Ag2In2Se3S (space group C2) was studied in r²SCAN+rVV10, where its G equals 13.0 GPa, its E equals 34.9 GPa, its Poisson's ratio equals 0.34, its crystal density equals 5.61 g/cc, its bulk modulus under hydrostatic loading equals 34.0 GPa and its universal anisotropic index equals 1.9.
EuZn2Ge2 (space group P4/nmm) was studied in DFT-r2SCAN, where its G equals 34.1 GPa, its E equals 88.1 GPa, its Poisson's ratio equals 0.29, its crystal density equals 7.29 g/cc, its bulk modulus under hydrostatic loading equals 70.0 GPa and its universal anisotropic index equals 0.25.
VSBr (space group I-4m2) was studied in DFT-r2SCAN, where its G equals 24 GPa and its E equals 59 GPa.
Within r²SCAN+rVV10, Y3Ru2Hg (space group P4/mmm) is found to have a G of 40 GPa and an E of 106 GPa.
ThB2O5 (space group C2/c) was studied in DFT-r2SCAN, where its G equals 38 GPa and its E equals 97 GPa.
lithium metaniobate (space group Pnma) was studied in DFT-r2SCAN, where its G equals 103 GPa, its E equals 239 GPa, its Poisson's ratio equals 0.16, its crystal density equals 4.66 g/cc, its bulk modulus under hydrostatic loading equals 115 GPa and its universal anisotropic index equals 0.54. Experimentally, LiNbO3 (R3c) has a shear modulus of 68 GPa, a Young's modulus of 170 GPa, a density of 4700 kg/m³ (single crystal, trigonal 3m) and a bulk modulus of 112 GPa. Experimentally, LiNbO3 (trigonal, R3c) has a Poisson's ratio of 0.258 (single crystal, 293 K, Hill average of single-crystal constants, adiabatic, resonance).
Within DFT-r2SCAN, SrCa2In2Ge (space group Cmcm) is found to have a G of 25.8 GPa, an E of 63.0 GPa, a Poisson's ratio of 0.22, a crystal density of 4.27 g/cc, a bulk modulus under hydrostatic loading of 36.9 GPa and a universal anisotropic index of 0.31.
LaZnC (space group C2/m) was studied in DFT-r2SCAN, where its G equals 16.6 GPa, its E equals 45.8 GPa, its Poisson's ratio equals 0.38, its crystal density equals 5.88 g/cc, its bulk modulus under hydrostatic loading equals 61.4 GPa and its universal anisotropic index equals 3.4.
ZnSe3O9 (space group Cc) was studied in DFT-r2SCAN, where its G equals 8.0 GPa, its E equals 21.7 GPa, its Poisson's ratio equals 0.35, its crystal density equals 3.74 g/cc, its bulk modulus under hydrostatic loading equals 19.0 GPa and its universal anisotropic index equals 5.2.
Within DFT-r2SCAN, Ba24ZrMo7O48 (space group P1) is found to have a G of 37 GPa and an E of 99 GPa.
Ti3Nb2B6 (space group Cmmm) was studied in DFT-r2SCAN, where its G equals 213 GPa and its E equals 497 GPa.
Within DFT-r2SCAN, Sc2Ni6P5 (space group I4/mmm) is found to have a G of 77.5 GPa, an E of 203 GPa, a Poisson's ratio of 0.31, a crystal density of 6.03 g/cc, a bulk modulus under hydrostatic loading of 175 GPa and a universal anisotropic index of 0.33.
AgTe4 (space group C2) was studied in r²SCAN+rVV10, where its G equals 15 GPa and its E equals 39 GPa.
Within DFT-r2SCAN, TaNbPd (space group P4/nmm) is found to have a G of 64.0 GPa, an E of 173 GPa, a Poisson's ratio of 0.36, a crystal density of 12.4 g/cc, a bulk modulus under hydrostatic loading of 201 GPa and a universal anisotropic index of 0.17.
BaSrGaAl (space group Amm2) was studied in DFT-r2SCAN, where its G equals 12.4 GPa, its E equals 31.9 GPa, its Poisson's ratio equals 0.29, its crystal density equals 3.82 g/cc, its bulk modulus under hydrostatic loading equals 22.8 GPa and its universal anisotropic index equals 3.2.
Co2ZrO6 (space group P-31m) was studied in DFT-r2SCAN, where its G equals 107 GPa and its E equals 278 GPa.
GdYCu2O4 (space group R-3m) was studied in DFT-r2SCAN, where its G equals 34 GPa and its E equals 94 GPa.
LaPd5Sb (space group R-3) was studied in DFT-r2SCAN, where its G equals 32.2 GPa, its E equals 89.3 GPa, its Poisson's ratio equals 0.39, its crystal density equals 10.1 g/cc, its bulk modulus under hydrostatic loading equals 132 GPa and its universal anisotropic index equals 1.3.
Sc2FeRh5B2 (space group P4/mbm) was studied in DFT-r2SCAN, where its G equals 103 GPa and its E equals 265 GPa.
SrPtAu2In (space group Imm2) was studied in DFT-r2SCAN, where its G equals 18.3 GPa, its E equals 51.1 GPa, its Poisson's ratio equals 0.40, its crystal density equals 11.5 g/cc, its bulk modulus under hydrostatic loading equals 80.3 GPa and its universal anisotropic index equals 0.38.
Within DFT-r2SCAN, Ba2IrO4 (space group I4/mmm) is found to have a G of 55.0 GPa, an E of 144 GPa, a Poisson's ratio of 0.31, a crystal density of 8.19 g/cc, a bulk modulus under hydrostatic loading of 124 GPa and a universal anisotropic index of 0.32.
β-brass (CuZn) was studied in DFT-r2SCAN, where its G equals 40.1 GPa, its E equals 110 GPa, its Poisson's ratio equals 0.37, its crystal density equals 8.61 g/cc, its bulk modulus under hydrostatic loading equals 136 GPa and its universal anisotropic index equals 12. Experiment gives it a shear modulus of 36.9 GPa (298 K, Hill average of single-crystal elastic constants, ultrasonic), a Poisson's ratio of 0.356 (298 K, adiabatic, Hill average of single-crystal elastic constants, ultrasonic), a density of 8.32 g/cm³ (zhanghengite, calculated from X-ray cell) and a bulk modulus of 116.2 GPa (298 K, adiabatic). Experiment gives CuZn (bcc) a Young's modulus of 98.067 GPa (polycrystal).
Within r²SCAN+U, Cu3MgMn4O12 (space group Im-3) is found to have a G of 123 GPa, an E of 313 GPa, a Poisson's ratio of 0.27, a crystal density of 5.67 g/cc, a bulk modulus under hydrostatic loading of 225 GPa and a universal anisotropic index of 0.15.
Within DFT-r2SCAN, LuRhGe (space group Pnma) is found to have a G of 65.1 GPa, an E of 169 GPa, a Poisson's ratio of 0.30, a crystal density of 10.9 g/cc, a bulk modulus under hydrostatic loading of 138 GPa and a universal anisotropic index of 0.26.
Sr2Au2In (space group C2/c) was studied in DFT-r2SCAN, where its G equals 17.5 GPa, its E equals 46.6 GPa, its Poisson's ratio equals 0.34, its crystal density equals 8.23 g/cc, its bulk modulus under hydrostatic loading equals 45.9 GPa and its universal anisotropic index equals 0.45.
Within DFT-r2SCAN, BaAu2Zn5 (space group Immm) is found to have a G of 20.9 GPa, an E of 56.7 GPa, a Poisson's ratio of 0.36, a crystal density of 8.89 g/cc, a bulk modulus under hydrostatic loading of 65.2 GPa and a universal anisotropic index of 0.37.
Ba3Ga4O9 (space group P-1) was studied in DFT-r2SCAN, where its G equals 27 GPa and its E equals 72 GPa.
YCoSn (space group Pnma) was studied in DFT-r2SCAN, where its G equals 51 GPa and its E equals 125 GPa.
Within DFT-r2SCAN, LaRu2Si2 (space group I4/mmm) is found to have a G of 80 GPa and an E of 197 GPa.
RhPt2Sn4 (space group C2/m) was studied in DFT-r2SCAN, where its G equals 37.5 GPa, its E equals 99.9 GPa, its Poisson's ratio equals 0.33, its crystal density equals 10.9 g/cc, its bulk modulus under hydrostatic loading equals 92.5 GPa and its universal anisotropic index equals 2.9.
ordered Cd0.5Zn0.5S (space group Pmn2_1) was studied in DFT-r2SCAN, where its G equals 24.2 GPa, its E equals 64.9 GPa, its Poisson's ratio equals 0.34, its crystal density equals 4.50 g/cc, its bulk modulus under hydrostatic loading equals 67.5 GPa and its universal anisotropic index equals 0.15.
Within DFT-r2SCAN, body-centered cubic elemental potassium is found to have a G of 1.3 GPa, an E of 3.4 GPa, a Poisson's ratio of 0.34, a crystal density of 0.85 g/cc, a bulk modulus under hydrostatic loading of 3.5 GPa and a universal anisotropic index of 5.3. Experimentally, K (Im-3m) has a shear modulus of 1.3 GPa (bcc), a Young's modulus of 3.4 GPa, a Poisson's ratio of 0.35 (bcc), a density of 862 kg/m³ (293 K) and a bulk modulus of 3.1 GPa (293 K).